When MgHfN2 (R-3m) is calculated with Meep, on r2SCAN with the gap of HSE06, the wire-grid extinction ratio at 193 nm is 25.4 dB and the wire-grid transmittance at 193 nm is 33 %.
When CaDy3Ni6P6O2 (P4mm) is calculated with Meep, on r2SCAN, the wire-grid extinction ratio at 193 nm is 38.8 dB and the wire-grid transmittance at 193 nm is 27 %.